Computed values

tantalum oxide Ta2O5 (No. 59) / HSE06 / κ_lat (a axis, 300 K, HSE06 BTE): 11.53 W/(m·K) / HSE06-BTE κl ∥ b at room temperature: 5.89 W/(m·K) / HSE06 lattice thermal conductivity κ_lat in the c direction at room temperature from the phonon Boltzmann equation: 19.04 W/(m·K) / Λ50 at room temperature (phonon BTE, HSE06): 18.2 nm / κL,avg (300 K, isotopically pure, BTE, HSE06): 12.17 W/(m·K) / 4ph share of the total scattering rate of heat-carrying phonons at room temperature (HSE06 phonon BTE): 9.3 % [observed: Ta2O5 (phase not stated): thermal conductivity 0.12 W/(m K) (cross-plane, 0.5-2.0 um sputtered film on silicon)]